| Formula | Space group | System | Theory | Result | lab value |
|---|---|---|---|---|---|
| zinc-blende ZnSe | F-43m, cubic | +3% uniaxial strain along [001] | PBE0-1/3 | theoretical smallest direct gap 3.583 eV | unstrained ZnSe (F-43m): band gap = 2.6 eV (300 K) |
| ErTaO4 | P2/c, monoclinic | at 300 K | r2SCAN meta-GGA | median free path (heat carriers) 24 nm; median speed (heat carriers) 2.7 km/s; median lifetime (heat carriers) 8.7 ps | - |
| Hf5GaSb3 | P63/mcm, hexagonal | - | r2SCAN meta-GGA | states at Fermi level with spin-orbit coupling 0.28 per eV per atom | - |
| Ra2FeTaO6 | Fm-3m, cubic | - | r2SCAN+U | electron density of states mass 10 m_e; effective density of conduction states at 300 K 8e+20 per cm³; distance to the next conduction band of its spin 0.00 eV; hole mass 1.3 m_e; hole density of states mass 2.8 m_e; effective density of valence states at 300 K 1.2e+20 per cm³ | - |